Q: What does r2SCAN+D3(BJ) give for rocksaline MgMoN2?
A: The conventional cell volume is 76.24 Å³, the number of atoms in the cell is 8 and the volume per atom is 9.530 Å³.

Task: estimate the DFT-PBEsol result for InAl2Ga3N6 (P1).
Answer: conventional cell volume 139.8 Å³ and number of formula units Z 1